| crystal | symmetry | case | functional | remark | result | measured |
|---|---|---|---|---|---|---|
| CaHfNi2Al4 | Amm2 | - | DFT-r2SCAN | - | average volume of calcium atoms by Bader partitioning 12.5 Å³; average volume of hafnium atoms by Bader partitioning 16.8 Å³; average volume of nickel atoms by Bader partitioning 26.1 Å³; average volume of aluminum atoms by Bader partitioning 12.6 Å³ | - |
| TiNbGe2Si2 | C2 | -2.4% uniaxial strain along [010] | optB88-vdW | - | volume per atom 15.5 A^3/atom | - |
| MgMnRh4Ga2 | P4/mmm | - | DFT-r2SCAN | metallic, and in good metals electrons carry most of the heat | B/G ratio 2.01; P-wave velocity V_P 5.70 km s⁻¹; transverse wave speed c_T 3.12 km s⁻¹; average speed of sound 3.48 km s⁻¹; Debye temperature (Θ_D) 432 K; minimum lattice thermal conductivity κ_min 1.2 W/m·K | - |
| CoSc7Br12 | R-3 | - | r²SCAN+SOC | The undoped crystal's own electrons and holes change the coefficient by 10 μV/K or more up to 10¹⁹ per cm³ at 300 K, up to 10²¹ at 600 K and up to 10²¹ at 900 K, and the second set's often at heavier doping and lower temperature too. Those values hang on the gap, and on giving electrons and holes the same relaxation time. r2SCAN usually makes a gap too narrow. HSE06 gives these bands a gap of 0.64 eV | Seebeck coefficient S of the undoped material at room temperature 217 μV K⁻¹; Seebeck coefficient S of the undoped material at 600 K 157 μV K⁻¹; Seebeck coefficient S of the undoped material at 900 K 129 μV K⁻¹ | - |
| ScGeTaO6 | P4_2nm | - | r²SCAN shifted to the HSE06 gap | - | index of refraction at 589 nm for light polarized perpendicular to the c-axis 2.07; refractive index along the c axis at 589 nm 2.17 | - |
| YWN3 | C2/c | - | GW (G0W0@r²SCAN) | - | calculated smallest direct band-gap energy E_g,dir 3.65 eV; quasiparticle weight at the valence band maximum 0.76; Z(CBM) 0.79; calculated band-gap energy (incl. SOC) 3.47 eV; calculated minimum vertical band gap in the presence of SOC 3.62 eV | - |
| CuCo(PO4)2 | P2_1/m | - | r²SCAN+U | - | hydrostatic pressure coefficient of the energy gap -15.8 meV/GPa; calculated band gap volume deformation potential 0.69 eV; calculated slope of the minimum direct gap vs. ln(V/V_0) 0.89 eV; normalized volume derivative of the magnetic moment, (V/M)(dM/dV) -0.05; bulk modulus −V(∂P/∂V) 43.9 GPa | - |
| MgCN2 | Pnma | - | DFT-HSE06 | - | calculated bandgap energy 5.72 eV | - |
| ScCuZn2 | F-43m | - | DFT-r2SCAN | - | partial DOS of Sc 3d states at E_F per eV and Sc atom 0.86; partial DOS of Cu 3d states at E_F per eV and Cu atom 0.081; partial DOS of Zn 3d states at E_F per eV and Zn atom 0.011 | - |
| La3Zn2Ga | P4/mmm | - | DFT-r2SCAN | - | cell parameter a 3.734 Å; c lattice constant 11.45 Å; theoretical density 6.423 g/cc; average distance from each atom to its closest neighbor 3.243 Å; mean separation ⟨d⟩ between gallium and its 8 closest neighbors 3.256 Å | - |
| La6SbBi5(010) surface | C2/m | 20.8 Å thick | DFT-r2SCAN | - | electronic DOS in a window of about ±0.2 eV centered on the Fermi energy 0.187 states/eV per atom | - |
| Ruddlesden-Popper Ba2ZrO4 | I4/mmm | - | r²SCAN+rVV10 | - | max. AOFM for longitudinal acoustic waves 1.90 10⁻¹⁵ s³/kg; highest value of the Brillouin figure n⁷p²/(ρv) 48.9 10⁻⁹ m² s/kg; pressure coefficient of the mean refractive index 1.96 10⁻³ per GPa; stress-optical constant C_max 4.90 per TPa | - |
| Cs2CaCl2I2 | I4/mmm | uniaxial strain ε = +3% along [100] | DFT-HSE06 | - | calculated smallest valence-to-conduction band gap at the same k-point 5.334 eV | - |
| CaZrO3 | R3c | electrons in the conduction band | HSE06+SOC | - | Seebeck coefficient α for a doping density of 1e+18/cm³ at 900 K -807 μV K⁻¹; Seebeck coefficient α for a doping density of 1e+19/cm³ at 900 K -609 μV K⁻¹; Seebeck coefficient α for a doping density of 1e+20/cm³ at 900 K -411 μV K⁻¹; Seebeck coefficient α for a doping density of 1e+21/cm³ at 900 K -223 μV K⁻¹ | - |
| Ni2MnGa | I4/mmm | - | DFT-r2SCAN | - | theoretical density 8.38 g/cc; decomposition energy (negative if stable) -38 meV/atom; cohesive energy 4.22 eV atom⁻¹; density of states at the Fermi level 0.35 per eV per atom | Ni2MnGa (Fm-3m): density 8.13 g/cm³ (single crystal) |
| Pd4Cu3Ge2 | C2/m | - | DFT-r2SCAN | - | unscreened Drude plasma frequency ħω_p 6.05 eV; minimum principal-axis bare plasma energy ħω_p,min 4.42 eV; lowest plasmon energy ħω_pl 13.78 eV; LSPR quality factor −ε′/ε″ (λ = 633 nm) 0.68; fraction of incident sunlight absorbed by an opaque specimen 34 %; T_vis of a 10 nm film 39 % | - |
| C8H20S2Si2 | P-1 | - | r²SCAN+rVV10 | - | B_0 9 GPa | - |
| CaFeOSe(013) surface | Pnma | top layer O, then Fe | DFT-r2SCAN | - | γ_surf 0.47 J m-2 | - |
| GeAlGaO4 | Cc | - | RS-DDH | - | calculated bandgap energy 6.19 eV | - |
| NaGeP | P63mc | - | DFT-PBEsol | without LO-TO splitting | ω_max(Γ) 370 1/cm | - |
| AgIn6Sn | P4/mmm | - | MACE-MPA-0 (machine-learned potential) | - | C44 7.54 GPa; Voigt-Reuss-Hill Poisson ratio ν_VRH 0.430; longitudinal wave velocity of the polycrystalline aggregate 2.531 km s⁻¹; transverse sound velocity v_t of the polycrystalline aggregate 0.886 km s⁻¹; elastic Debye temperature θ_D 101.5 K | - |
| BaCu(SeO4)2 | P-1 | - | DFT-r2SCAN | - | B/G ratio 1.88; P-wave velocity V_P 4.21 km s⁻¹; transverse wave speed c_T 2.35 km s⁻¹; average speed of sound 2.61 km s⁻¹; Debye temperature (Θ_D) 324 K; minimum lattice thermal conductivity κ_min 0.86 W/m·K | - |
| KTaS5 | P2_1/c | substitutional As on the S site (AsS), 4e (0.45, 0.08, 0.05) | r²SCAN with HSE06 band edges | - | luminescence band width at room temperature for capture of an electron by the defect with charge 0 0.43 eV | - |
| La2Pd4GaSn3 | P-4m2 | recoil-free γ-ray resonance absorption by tin-119 | DFT-r2SCAN | - | site-averaged isomer shift δ_IS (CaSnO3 or SnO2 reference) 1.72 mm/s | - |
| NH4NaS | R-3m | - | r²SCAN+rVV10 | - | density-of-states mass of conduction electrons 0.36 mₑ; CB effective density of states at room temperature 5.5e+18 cm⁻³; splitting between the lowest and second-lowest conduction bands 1.96 eV; hole effective mass m_p* 4.3 mₑ; density of states effective mass of holes 10 mₑ; VB effective density of states at room temperature 8e+20 cm⁻³ | - |
| Ca2RuAl3 | R-3m | - | DFT-r2SCAN | - | resistivity × MFP, worst axis 16.9 ×10⁻¹⁶ Ω m²; spin polarisation of the current 18 % | - |
| SnSiGe2 | R3m | at 0.5 GPa | DFT-PBEsol | - | calculated bandgap energy 0.00 eV | - |
| FeCo3 | Immm | - | DFT-r2SCAN | - | shortest Fe–Co distance 2.42 Å; d_NN(Co–Co) 2.43 Å | - |
| SrLaAlS4 | P2_1/m | electrons in the conduction band | r²SCAN+SOC | - | peak τ-scaled power factor σS²/τ at room temperature 3.4 ×10¹⁰ W/(m K² s); peak τ-scaled power factor σS²/τ at 600 K 9.2 ×10¹⁰ W/(m K² s); peak τ-scaled power factor σS²/τ at 900 K 16 ×10¹⁰ W/(m K² s) | - |
| B11 TiAu | - | - | DFT-r2SCAN | - | axial strain ε_a (%) at a volume strain of 1% 0.34; percent c-axis strain at 1% volumetric strain 0.33 | - |
| BaP4Te2 | Pnma | P vacancy (VP), 4c site (0.38, 0.25, 0.12) | DFT-HSE06 | further charges may be stable | (+/-) thermodynamic transition level above the valence band edge 1.09 eV; (+/-) thermodynamic transition level below the conduction band edge 0.62 eV | - |
| Ni2TaGa | P6_3/mmc | - | DFT-r2SCAN | - | mean imaginary part of the interband dielectric function from 800 to 2500 nm 21 | - |